First-principles data

## Hf₄ReOs₃ in Im3̄m
DFT (r2SCAN) results
volume of the unit cell (16 atoms): 273.8 Å³
volume per atom: 17.11 Å³

## Cu3MgRh2O6 in C2/m
DFT (r2SCAN) results
volume of the unit cell (24 atoms): 274.8 Å³
volume per atom: 11.45 Å³

## In₃NbTe₂ in I4/mmm
MACE-MPA-0 (machine-learned potential) results
remark: doubtful: it relaxed to a cell whose proportions differ from the given one's by over 8%
volume of the unit cell: 365.8 Å³
number of formula units Z: 2

## Ti₃Mo₂Cu in P3̄m1
DFT (r2SCAN) results
volume of the unit cell: 91.11 Å³
number of atoms in the cell: 6

## Mg₇Si₄O₁₄(OH)₂ in C2
vdW-DF-cx results
volume of the unit cell: 546.9 Å³
number of atoms in the cell: 58

## Mo₃Ge in P6₃/mmc
hybrid DFT (HSE06) results
volume of the unit cell: 120.6 Å³
number of formula units Z: 2

## Ti3Ta3Si4 in Amm2
DFT (PBEsol) results
volume of the unit cell: 301.4 Å³
number of atoms in the cell: 20

## Cs₂RbRhF₆ in R3̄
DFT (PBEsol) results
volume of the unit cell (hexagonal axes): 583.1 Å³
number of formula units Z: 3
volume per atom: 19.44 Å³

## LiCu₂P₂ in I4/mmm
DFT (PBE) results
volume of the unit cell (Z = 2): 146.2 Å³

## MgMnB₄ in Pbam
DFT (r2SCAN) results
volume of the unit cell: 208.6 Å³
number of atoms in the cell: 24

## CdHg₂ZnS₃Se in Pm
MACE-MPA-0 (machine-learned potential) results
volume of the unit cell (8 atoms): 207.1 Å³

## Ca₂NH (calcium nitride hydride) in R3̄m
DFT (PBEsol) results
volume of the unit cell (hexagonal axes): 186.5 Å³
number of atoms in the cell: 12
volume per atom: 15.54 Å³